DFT results

formula	space group	theory	unit cell volume (Z = 2) [Å³]	volume per atom [Å³]
CsCuC2	P42/mmc	r²SCAN+SOC	223.8	27.98